monoclinic Ba6BiTe2I3 [C2/m, #12] by r2SCAN+rVV10 => states at Fermi level with spin-orbit coupling 0.38 per eV per atom
monoclinic La6Bi2AsTe3 [C2/m, #12] by r2SCAN+rVV10 => states at Fermi level with spin-orbit coupling 0.43 per eV per atom